Simulation summary

Sc5GeO5 (C2/m, #12); r2SCAN; E_above_hull: 437 meV/atom; E_coh per atom: 6.18 eV atom⁻¹; electronic density of states at the Fermi level N(EF): 0.20 per eV per atom; γ_band: 5.3 mJ/(mol K²); ρ: 3.94 g/cm3
Mn2CrSe6 (C2/m, #12); r2SCAN+rVV10; CV at 50 K: 63.9 J/(mol K); CV at 100 K: 142.2 J/(mol K); CV at 200 K: 197.1 J/(mol K); CV at 298 K: 211.5 J/(mol K); CV at 600 K: 221.4 J/(mol K); CV at 1000 K: 223.2 J/(mol K)
Rb3Rh2Br9 (P63/mmc, #194); r2SCAN+rVV10; phonon contribution to the entropy (T = 50 K): 132 J/(mol K); phonon contribution to the entropy (T = 100 K): 291 J/(mol K); phonon contribution to the entropy (T = 200 K): 501 J/(mol K); phonon contribution to the entropy (T = 298 K): 634 J/(mol K); phonon contribution to the entropy (T = 600 K): 874 J/(mol K); phonon contribution to the entropy (T = 1000 K): 1051 J/(mol K)
TiV (P21/m); r2SCAN; E_above_hull: 50 meV/atom; E_coh per atom: 4.64 eV atom⁻¹; electronic density of states at the Fermi level N(EF): 1.07 per eV per atom; γ_band: 5.02 mJ/(mol K²); ρ: 5.17 g/cm3; vs experiment: V0.5Ti0.5 (alloy, bcc, Im-3m): Sommerfeld coefficient 10.8 mJ/(mol K²) (normal state)
KNb(PO4)2 (C2/c, #15); r2SCAN; CV at 50 K: 38 J/(mol K); CV at 100 K: 88 J/(mol K); CV at 200 K: 157 J/(mol K); CV at 298 K: 200 J/(mol K); CV at 600 K: 260 J/(mol K); CV at 1000 K: 283 J/(mol K)
Lu2Se3 (lutetium sesquiselenide) (C2/m, #12); PET-OMAD-S (machine-learned potential); minimum optical phonon frequency ω_min at the Γ point (imaginary modes negative): 44.77 cm-1; orientation-averaged linear thermal expansion coefficient αL(300 K): 18.24 ppm/K; mode-averaged Grüneisen parameter at T = 300 K: 1.278; constant-pressure heat capacity at 300 K: 123.85 J/(mol K); entropy at 298.15 K: 219.00 J/(mol K)
Ti10Sn6Sb (P-31m, #162); r2SCAN; E_above_hull: 0.0 meV/atom; E_coh per atom: 4.49 eV atom⁻¹; electronic density of states at the Fermi level N(EF): 0.56 per eV per atom; γ_band: 22.4 mJ/(mol K²); ρ: 6.72 g/cm3; ΔEf with SOC: -0.439 eV atom⁻¹
Sr2VS4 (I4/mmm, #139); PBEsol+DMFT; coefficient of the T-linear term in the electronic heat capacity: 24.710 mJ/(mol K²)
Ti3RhCo2 (P4/mmm, #123); PBEsol+DMFT; coefficient of the T-linear term in the electronic heat capacity: 23.334 mJ/(mol K²)
V4Rh3Pt (Pmma, #51); r2SCAN; E_above_hull: 38 meV/atom; E_coh per atom: 5.55 eV atom⁻¹; electronic density of states at the Fermi level N(EF): 0.92 per eV per atom; γ_band: 17.28 mJ/(mol K²); ρ: 10.68 g/cm3; ΔEf with SOC: -0.463 eV atom⁻¹
CrMnCoGa (Imm2); r2SCAN; E_above_hull: 64 meV/atom; E_coh per atom: 3.70 eV atom⁻¹; electronic density of states at the Fermi level N(EF): 0.48 per eV per atom; γ_band: 4.52 mJ/(mol K²); ρ: 7.60 g/cm3
Ti2As2TeSe (Imm2); PBEsol+DMFT; coefficient of the T-linear term in the electronic heat capacity: 1.518 mJ/(mol K²)